Simulation summary

When Ba2AlBiSb in Pmmn is calculated with r²SCAN+rVV10, the total spin magnetization with SOC is 0.52 μB per formula unit.

We ran r²SCAN on Y6NiPt in #26 and found that its total spin magnetization with SOC is 1.30 μB per formula unit.

We ran r²SCAN on RbNa2Np2O7 in I4/mmm and found that its total spin magnetization with SOC is 0.85 μB per formula unit.

When Ba4LaPt3O12 in #12 is calculated with r²SCAN, the total spin magnetization with SOC is 0.59 μB per formula unit.

When CsSrNp2O7 in #123 is calculated with r²SCAN, the total spin magnetization with SOC is 0.83 μB per formula unit.

We ran r²SCAN+rVV10 on K8AlSb4 in #227 and found that its total spin magnetization with SOC is 0.00 μB per formula unit.

We ran r²SCAN on Sc6AuSb2 in #189 and found that its total spin magnetization with SOC is 5.36 μB per formula unit.

When BaSrAuAl in #160 is calculated with r²SCAN+rVV10, the total spin magnetization with SOC is 0.55 μB per formula unit.

We ran r²SCAN on Rb4PbPa3O12 in #229 and found that its total spin magnetization with SOC is 0.00 μB per formula unit.

We ran r²SCAN+rVV10 on Ba6Pt2As in #12 and found that its total spin magnetization with SOC is 0.41 μB per formula unit.

When TiWNi14 in P4/mmm is calculated with r²SCAN, the total spin magnetization with SOC is 4.83 μB per formula unit.

We ran r²SCAN on Ti8NiSn2 in #8 and found that its total spin magnetization with SOC is 0.38 μB per formula unit.